First-principles data

r²SCAN predicts that UTlTeO6 (Imma, orthorhombic) has a ΔE_hull of 31 meV/atom, an E_coh per atom of 5.00 eV atom⁻¹, a calculated density of 7.05 g/cm^3 and a ΔH_f (incl. SOC) of -2.000 eV atom⁻¹.